Calculated properties

Mn3CrSc2 in C2, monoclinic / r²SCAN / Sc-site V_zz 0.70 ×10²¹ V/m² / Sc quadrupolar asymmetry parameter η_Q 0.69 / abs(C_Q) for Sc 3.75 MHz / highest pure quadrupole resonance frequency of scandium 0.762 MHz / Cr-site V_zz -2.07 ×10²¹ V/m² / Cr quadrupolar asymmetry parameter η_Q 0.09
Ga2ZnSeS3 in P1, triclinic, holes / HSE06+SOC / max. power factor/τ (T = 300 K) 13 ×10¹⁰ W/(m K² s) / max. power factor/τ (T = 600 K) 40 ×10¹⁰ W/(m K² s) / max. power factor/τ (T = 900 K) 62 ×10¹⁰ W/(m K² s)
HfPu2Li3Se6 in C2/m, monoclinic / r²SCAN / magnitude of the Pu spin magnetic moment with spin-orbit coupling 4.84 μ_B / magnitude of the Hf spin magnetic moment with spin-orbit coupling 0.17 μ_B / net spin magnetisation including spin-orbit coupling 10.68 μB per formula unit
amorphous Hf0.1667Si0.1667O0.6667 / r2SCAN+rVV10 (remark: a learned potential made the glass) / density 5.42 g/cc
Cd2SeO3F2 in Pnma, orthorhombic, T = 300 K / r²SCAN / κ_L ∥ a (within one 100 nm grain) 1.4 W/mK / lattice thermal conductivity κ_L of an individual 100 nm crystallite along the b axis 1.7 W/mK / c-axis lattice thermal conductivity of a single 100 nm grain 1.2 W/mK
Sn2NaRbAs2 in P3m1, trigonal / r2SCAN+rVV10 shifted to the HSE06 gap / theoretical absorption onset relative to the band gap 0.33 eV / threshold energy for direct absorption of 10 per micrometer 2.06 eV / 589 nm absorption coefficient due to k-conserving transitions 11 per μm / maximum theoretical PV efficiency for a 0.5-micrometer-thick absorber (direct absorption only) 20.7 %
VCr3Mg2Te8 in R-3m, rhombohedral / r2SCAN+rVV10 / density 5.45 g/cc / energy above the convex hull of competing phases 49 meV/atom / E_coh 3.45 eV per atom / N(E_F) 0.45 per eV per atom
NiN2H6Br2 in C2/m, monoclinic / r2SCAN+U+rVV10 / mean net atomic charge of Ni from Bader analysis 1.12 e / mean net atomic charge of N from Bader analysis -1.16 e / mean net atomic charge of H from Bader analysis 0.41 e / mean net atomic charge of Br from Bader analysis -0.65 e
ZnRuY4 in C2/c, monoclinic / r²SCAN / average volume per atom 26.3 A^3/atom
V3Se2 in I4/mmm, tetragonal / rVV10 / bulk modulus 69 GPa
HfS2/MoSTe vdW heterojunction / r2SCAN+rVV10 with HSE06 band edges (remark: unreliable, as it has next to no gap) / conduction-band offset (HfS2 minus MoSTe) -1.15 eV
BaSrCdCl6 in Imm2 / PBEsol / softest optical mode frequency at q = 0 (negative if unstable) -50.28 cm^-1 / orientationally averaged electronic relative permittivity ε_r,∞ 3.456 / direction-averaged n(0) 1.859
CsAuCl4 in C2/c, (10-1) surface, ending in Cl over Cl and CsAu / r2SCAN+rVV10 / mean of the two principal surface stresses (tension positive) 0.2 N/m
Sr3AlSb3 in Cmce / r2SCAN+rVV10 / centroid of the Sr-projected phonon DOS 99 cm^-1 / centroid of the Al-projected phonon DOS 269 cm^-1 / centroid of the Sb-projected phonon DOS 99 cm^-1
PdMnS2 in R-3m, rhombohedral / r²SCAN / modulus of elasticity in shear 29.0 GPa / Young's modulus E 76.5 GPa / Poisson ratio 0.32 / density 5.29 g/cc / bulk modulus 58.9 GPa / A_U 3.7
Zn2CuSr2P3 in P6_3/mmc, hexagonal, T = 300 K / r²SCAN / median mean free path (MFP) of heat-conducting phonons 40 nm / κ-weighted median phonon speed 2.7 km/s / median lifetime of the phonons responsible for heat conduction 14 ps